Ru₂GeP (space group P2₁/c)
functional: DFT-r2SCAN
intraband plasma frequency: 1.57 eV
r.m.s. Fermi speed: 2.24 ×10⁵ m/s
ρ_0λ product: 48.1 ×10⁻¹⁶ Ω m²
min. plasma freq.: 1.44 eV
largest principal value of ω_p: 1.75 eV
ρλ along the most favorable axis: 40.3 ×10⁻¹⁶ Ω m²

BiCuOTe (space group P4/nmm), neutral Cu vacancy, copper-rich environment
functional: DFT-r2SCAN
defect formation energy: -0.24 eV

MgTa₂S₄ (space group Imm2)
functional: HSE06 + spin-orbit coupling
undoped electrical conductivity over relaxation time along the c axis at 300 K: 0.00013 ×10¹⁸ per Ω m s
undoped electrical conductivity over relaxation time along the c axis at 600 K: 0.042 ×10¹⁸ per Ω m s
undoped electrical conductivity over relaxation time along the c axis at 900 K: 0.40 ×10¹⁸ per Ω m s

AgMgScF₆ (space group P3̄1c)
functional: DFT-r2SCAN
average electron effective mass: 0.67 m_e

Sc₁₃Mg₂ (space group P1̄)
functional: DFT-r2SCAN
intraband plasma frequency: 1.53 eV
r.m.s. Fermi speed: 1.44 ×10⁵ m/s
ρ_0λ product: 32.9 ×10⁻¹⁶ Ω m²
min. plasma freq.: 1.39 eV
largest principal value of ω_p: 1.66 eV
ρλ along the most favorable axis: 28.8 ×10⁻¹⁶ Ω m²

BaPdGaAl (space group R3m)
functional: DFT-r2SCAN
average net Bader charge per Ba atom: 1.16 e
average net Bader charge per Pd atom: -1.83 e
average net Bader charge per Ga atom: -0.39 e
average net Bader charge per Al atom: 1.05 e

CaZn₂F₆ (space group P3̄1m)
functional: r²SCAN shifted to the HSE06 gap
long-wavelength refractive index: 1.46
high-frequency dielectric constant: 2.12
index of refraction at 589 nm: 1.46
optical anisotropy Δn in the long-wavelength limit: 0.013
birefringence at a wavelength of 589 nm: 0.014
Abbe coefficient: 98

Ti₃TeCl₇ (space group P3m1)
functional: r²SCAN+U+rVV10
effective density of states at the valence band edge at 300 K: 1.6e+20 cm⁻³
VB1–VB2 splitting in the spin channel of the VBM: 0.03 eV
splitting between the highest spin-up and highest spin-down valence states: 0.79 eV

Ba₂Al (010) surface (space group C2/m), film thickness 9.1 Å
functional: DFT-r2SCAN
mean nearest-neighbor separation: 3.205 angstrom
slab thickness between the outermost nuclei: 6.058 angstrom
shortest interatomic distance d_min: 2.668 angstrom

YMg₅Ag₆ (space group P2/m)
functional: DFT-r2SCAN
intraband plasma frequency: 4.99 eV
r.m.s. Fermi speed: 7.19 ×10⁵ m/s
ρ_0λ product: 15.4 ×10⁻¹⁶ Ω m²
min. plasma freq.: 4.09 eV
largest principal value of ω_p: 5.47 eV
ρλ along the most favorable axis: 13.6 ×10⁻¹⁶ Ω m²

Ta₂NbMo₃ (space group P4/mmm)
functional: DFT-r2SCAN
remark: metallic, and in good metals electrons carry most of the heat
electronic part of the thermal conductivity at 300 K derived from the electrical resistivity via the W–F law: 150 W/m·K
Pugh ratio (K/G): 2.98
speed of sound (longitudinal): 5.26 km s⁻¹
transverse wave speed c_T: 2.53 km s⁻¹
Debye-averaged speed of sound: 2.85 km s⁻¹
Debye characteristic temperature: 332 K
κ_L,min: 0.88 W/m·K

C₇H₈N₂O (space group P2₁)
functional: r²SCAN+rVV10
ΔE_f: -0.22 eV per atom